Computed values

Compound	Space group	System	experiment	Theory	Remark	Result
Br4IMn	No. 15	-	-	HSE06 hybrid DFT	-	computed bandgap energy 0.00 eV
Cl3Mo	No. 193	(11-20) face	-	r2SCAN+U+rVV10	-	specific surface energy 0.12 J/m^2
In2PdPt3	No. 123	-	-	GGA-PBEsol	doubtful	unit-cell parameter c 11.10 Å
AuCo2Sn	No. 123	-	-	GGA-PBEsol	-	density of states within about 0.2 eV of the Fermi energy 0.802 states/eV per atom; average Fermi velocity 2.046 10⁵ m/s; spin polarization around the Fermi energy -64.21 %; arithmetic mean of the Voigt and Reuss shear moduli 76.52 GPa; isotropic Young's modulus in the Voigt–Reuss–Hill (VRH) scheme 201.8 GPa; C11 292.2 GPa
B2BaGeS6	No. 1	at 600 K	-	r2SCAN meta-GGA	-	frequency below which phonons contribute 50% of κ_L 40 cm⁻¹; frequency below which phonons contribute 90% of κ_L 170 cm⁻¹
AgFO9W3	No. 9	-	-	r2SCAN meta-GGA	-	density 7.27 g/cm³
CsCl-type RuSi	Pm-3m	at 600 K	-	r2SCAN meta-GGA	metallic, and in good metals electrons carry most of the heat; by r2SCAN, their part is 160 W/(m K) at 300 K; the lattice part leaves out scattering by electrons, so may be too high	lattice thermal conductivity κ_L 9.4 W/(m·K); isotopically pure lattice thermal conductivity 9.8 W/(m·K); phonon thermal conductivity for a grain size of 100 nm 8.3 W/(m·K); lattice component of thermal diffusivity 2.9 mm²/s; C_V per unit volume 3.24 MJ/(m³ K); heat-capacity-weighted anharmonic phonon linewidth as a percentage of frequency 3.1
KFeS2	Pbca	-	KFeS2 (C2/c): density = 2.663 g/cm³ (pore-free reference density)	r2SCAN meta-GGA	-	density 2.67 g/cm³; decomposition energy ΔE_d (compound minus competing phases) 38 meV per atom; cohesive energy of the solid 3.86 eV atom⁻¹
GaP0.5As0.5/GaAs heterojunction (substrate: GaAs(110))	-	-	-	HSE06 + SOC	-	CBM of GaAs relative to GaP0.5As0.5 -0.163 eV; VBM of GaP0.5As0.5 relative to GaAs -0.172 eV; computed band gap E_g of GaP0.5As0.5 1.639 eV; computed band gap E_g of GaAs 1.304 eV
CdInPS	No. 160	yttrium substitutional on cadmium	-	r2SCAN+rVV10 with HSE06 band edges	-	(0/+) charge transition level above the VBM 1.56 eV; (0/+) charge transition level below the CBM 0.01 eV
Ag2GeSSe2	No. 36	-	-	r2SCAN+rVV10	-	compression modulus 52 GPa
LaNi2P2	No. 139	-	-	r2SCAN meta-GGA	-	mean interband ε″ (800–2500 nm) 32